Computed values

With DFT (r2SCAN), we obtain for PdCuAsSe2 (space group P21/c, monoclinic) a conventional cell volume (Z = 4) of 440.2 Å³.
With DFT (PBE), we obtain for MoN (space group P63mc, hexagonal) a unit cell volume (Z = 2) of 47.43 Å³.
With DFT (PBEsol), we obtain for TiZrCN (space group P4/mmm) a cell volume of 44.49 Å³, a number of atoms in the cell of 4 and a volume per atom of 11.12 Å³.
With BLYP, we obtain for CdZn5O6 (space group Cm) a unit cell volume of 325.2 Å³ and a number of atoms in the cell of 24.